{"formula": "Cu6TaNbS8", "sg": "P-4m2", "case": "(001) surface, ending in half a plane of Cu over 4 S", "xc": "DFT (r2SCAN)", "mean surface energy [J/m²]": 0.50, "empty surface states below conduction bottom [eV]": 0.27, "mean tensile surface stress averaged over directions [N/m]": -0.1}
{"formula": "tetragonal Pd12P5", "sg": "#87", "xc": "DFT (r2SCAN)", "width of hyperbolic range [eV]": 0.00, "mean interband ε2 from 800 to 2500 nm": 30}
{"formula": "orthorhombic La3Mn2N5", "sg": "#71", "xc": "DFT (r2SCAN)", "calculated band gap [eV]": 0.00}
{"formula": "cubic LiScNiGe", "sg": "#216", "xc": "WC", "lowest optical phonon at the zone centre (negative if imaginary) [cm⁻¹]": 201.5}
{"formula": "rhombohedral CaAg4As2", "sg": "#166", "xc": "DFT (r2SCAN)", "volume [Å³/atom]": 19.9}
{"formula": "tetragonal Ti4PdZn5", "sg": "#123", "xc": "DFT (r2SCAN)", "colour CIELAB (L*)": 78, "colour CIELAB (a*)": 1, "colour CIELAB (b*)": 4, "colour CIELAB (C*)": 5}
{"formula": "CaF2-type NiSi2", "case": "-2.25% biaxial (110) strain at constant perpendicular cell length", "xc": "DFT (r2SCAN)", "lowest optical phonon at the zone centre (negative if imaginary) [cm⁻¹]": 337.2, "electron-phonon coupling constant λ": 0.252, "electrons' mean free path at 300 K [nm]": 15.35}
{"formula": "trigonal BaBi2O6", "sg": "#162", "xc": "DFT (r2SCAN)", "mean on site force constant (Ba) [N/m]": 73, "mean on site force constant (Bi) [N/m]": 457, "mean on site force constant (O) [N/m]": 169}
{"formula": "tetragonal Ti2Ni9Pd", "sg": "#123", "xc": "DFT (r2SCAN)", "resistivity times mean free path along worst axis [×10⁻¹⁶ Ω m²]": 35.6, "spin polarisation of current [%]": 22}
{"formula": "HfPt3Cu2Be12", "sg": "Imm2", "xc": "DFT (PBEsol)", "bulk modulus [GPa]": 177}
{"formula": "trigonal TlMnScBr6", "sg": "#163", "xc": "hybrid DFT (HSE06)", "calculated least direct gap [eV]": 3.76, "calculated band gap with spin-orbit coupling [eV]": 3.60}
{"formula": "tetragonal MnCu5Ge2", "sg": "#123", "xc": "DFT (r2SCAN)", "states at the Fermi level per eV per atom of its element (Mn 3d)": 0.50, "states at the Fermi level per eV per atom of its element (Cu 3d)": 0.087, "states at the Fermi level per eV per atom of its element (Ge 4s)": 0.071, "states at the Fermi level per eV per atom of its element (Ge 4p)": 0.28}
{"formula": "monoclinic Rb3CeBi2S6", "sg": "#12", "xc": "r²SCAN+rVV10", "energy above hull [meV/atom]": 0.0, "cohesive energy [eV/atom]": 3.87, "density [g/cm³]": 4.84, "formation energy with spin-orbit coupling [eV/atom]": -1.276}
{"formula": "I4/mmm ZrH2(101) on Cm InGa3N4(010) [wurtzite (11-20)]", "xc": "r²SCAN+rVV10", "remark": "this method failed a lab check: work of separation", "work of separation [J/m²]": 1.94}
{"formula": "Rb2B12H12", "sg": "Fm-3", "case": "at 300 K", "xc": "DFT (r2SCAN)", "median free path (heat carriers) [nm]": 12, "median speed (heat carriers) [km/s]": 1.9}
{"formula": "BiSnSbO6", "sg": "P312", "xc": "r²SCAN shifted to the HSE06 gap with spin–orbit coupling", "refractive index at long wavelengths": 2.14, "electronic permittivity": 4.60, "refractive index at 589 nm": 2.23, "birefringence at long wavelengths": 0.014, "birefringence at 589 nm": 0.005, "Abbe number": 17}
{"formula": "orthorhombic NaAgSnBr4", "sg": "#74", "xc": "hybrid DFT (HSE06)", "calculated least direct gap [eV]": 3.24, "calculated band gap with spin-orbit coupling [eV]": 3.03, "calculated least direct gap with spin-orbit coupling [eV]": 3.18}
{"formula": "orthorhombic Li8ZrSnO8", "sg": "#38", "xc": "DFT (PBEsol)", "calculated band gap [eV]": 3.21}
{"formula": "monoclinic MnFe2Pt3", "sg": "#10", "case": "at the lattice parameters of MnFe2Ni3", "xc": "DFT (PBEsol)", "remark": "doubtful", "magnetic moment [μB/atom]": 0.37}
{"formula": "tetragonal MgNiPt2", "sg": "#123", "xc": "DFT (r2SCAN)", "permittivity at 633 nm (ε1)": -11, "permittivity at 633 nm (ε2)": 21}
{"formula": "YAgTe2", "sg": "P3m1", "case": "at 300 K", "xc": "r²SCAN+rVV10", "median free path (heat carriers) [nm]": 24, "median speed (heat carriers) [km/s]": 1.5, "median lifetime (heat carriers) [ps]": 12}
{"formula": "wurtzite CdSe", "sg": "#186", "case": "Sb-for-Cd substitution, site fraction 1/18", "xc": "DFT (r2SCAN)", "remark": "doubtful", "substitution energy [eV]": 2.85}
{"formula": "tetragonal KLi2CuI4", "sg": "#121", "xc": "r²SCAN+rVV10", "hole mass (in the ab plane) [m_e]": 26, "hole mass (along c) [m_e]": 15}
{"formula": "C14H10O6U", "sg": "C2/m", "xc": "r²SCAN+rVV10", "electron density of states mass [m_e]": 22, "effective density of conduction states at 300 K [per cm³]": 2.6e+21, "distance to the next conduction band [eV]": 0.00, "hole mass [m_e]": 3.2, "hole density of states mass [m_e]": 7.0, "effective density of valence states at 300 K [per cm³]": 4.6e+20}